Simulation summary

rev-vdW-DF2 gives Au2Cs4PAs (Amm2) a volume of the unit cell of 575.3 Å³ and a number of formula units Z of 2.